r2SCAN meta-GGA gives dolomite-type SrSn(BO₃)₂(101̄4) surface a VBM depth below vacuum of 6.36 eV.
r2SCAN meta-GGA gives Sc2MgPt4Al (P4/mmm) a theoretical Eg (with SOC) of 0.00 eV.
G₀W₀@r²SCAN gives Lu₂ZrO₅ (Cmc2₁) (start: r²SCAN) a smallest vertical quasi-particle gap at the G₀W₀ level with an r²SCAN reference of 6.54 eV and a minimum direct gap minus fundamental gap from G0W0 on top of r2SCAN of 0.00 eV.
r²SCAN+rVV10 shifted to the HSE06 gap gives RbKGeSe3 (P-1) a refractive index in the long-wavelength limit of 2.10, an ion-clamped dielectric constant of 4.41, an index of refraction at 589 nm of 2.22, a long-wavelength refractive-index anisotropy of 0.112, a double refraction for 589 nm light of 0.120 and a direct absorption onset at α = 1 μm⁻¹ of 2.80 eV.
r²SCAN+rVV10 predicts that C₂₂H₃₀NiS₄ (P1̄) has an energy above the convex hull of 106 meV per atom, a cohesive energy per atom of 4.59 eV per atom and a density of 1.48 g/cm³.
HSE06+D3(BJ) predicts that C3H5N9 (P-1) has a theoretical smallest valence-to-conduction band gap at the same k-point of 4.719 eV.
Boltzmann equation in the hybrid HSE06 gives Na₂ZnGeO₄ (Pc) a coherence fraction κC/κL at 300 K (HSE06, BTE) of 4.91 %, a max/min LTC anisotropy at 300 K (DFT-HSE06 + BTE) of 1.33, a smallest principal value of the HSE06 BTE lattice thermal conductivity tensor at 300 K of 6.10 W/m·K, an average phonon linewidth-to-frequency ratio at 300 K from the Boltzmann transport equation with HSE06 of 2.11 % and a κl,avg (HSE06, T = 300 K) of 7.1 W/m·K.
r²SCAN+U gives Sr₂ZrVO₆ (P1̄) a Néel temperature TN of 24 K, a magnetic ordering temperature in the mean-field approximation of 38 K, a Weiss temperature θW of -30 K, a spin wave (SW) bandwidth WSW of 22 meV, a maximum magnon velocity of 12 km s⁻¹ and a magnon velocity (minimum) of 2.4 km s⁻¹.
r²SCAN+rVV10 predicts that 2L-IrBr₃ has a separation work of 0.228 J/m², a tangential interface stiffness (Kt) of 11.8 GPa/nm and an interlayer gap d_gap (nucleus to nucleus) of 3.219 Å.
r²SCAN with HSE06 band edges gives crystalline Tc on amorphous HfO2 with 4.5 O/nm² between them (remark: a learned potential made the glass; doubtful) a φBp of 3.432 eV.
HISS predicts that AgCuF6 (R-3) (+2.4% biaxial strain in the (11-20) plane) has a wavenumber of the lowest-lying optical phonon at the Brillouin zone centre (negative if imaginary) of 103.6 1/cm.
r2SCAN meta-GGA gives Cu₂HgSiSe₃S (Cm) a specific heat at constant volume at 298 K of 0.296 kJ/(kg K).